Calculations on As5Se10S85 glass (at.%) with r2SCAN+rVV10 (remark: a learned potential made the glass; its conductivities tend to be high) yield a κ_min (Cahill-Pohl, 300 K) of 0.29 W/(m·K), a high-temperature limit of the Cahill-Pohl minimum thermal conductivity of 0.30 W/(m·K), a longitudinal speed of sound of 2.41 km/s and a transverse sound speed cT of 1.26 km/s.
With r2SCAN+rVV10, we obtain for (ZnO)0.77(GeO2)0.13(SiO2)0.1 glass (remark: a learned potential made the glass) a κ_min (Cahill-Pohl, 300 K) of 0.96 W/(m·K), a high-temperature limit of the Cahill-Pohl minimum thermal conductivity of 1.1 W/(m·K), a longitudinal speed of sound of 5.09 km/s and a transverse sound speed cT of 2.55 km/s.